* Au in Ru at 900 K: r²SCAN free energy of segregation to grain boundaries -0.654 eV, segregation energy at the deepest site -0.930 eV, volume added per dissolved atom 3.464 Å³